DFT results

crystal & symmetry & system & functional & result \\
\hline
InP (100)/AgCl (100) stack & - & - & r2SCAN+rVV10 with HSE06 band edges & valence band step from AgCl to InP 0.79 eV; conduction band step from AgCl to InP -0.18 eV \\
cerium uranium sulfide Ce6US12 & #148 & - & r2SCAN+rVV10 & local magnetic moment on Ce 0.83 μB; local magnetic moment on U 1.29 μB \\
NiGeO3 & #51 & - & r2SCAN+U & dNN(Ge–O) 1.73 Å; dNN(Ni–O) 1.98 Å \\
CaSi(BO3)2 & #148 & phosphorus atom occupying a silicon lattice site (P_Si), growth conditions most conducive to defect formation & r2SCAN with HSE06 band edges & E_form (EF at midgap) 2.09 eV \\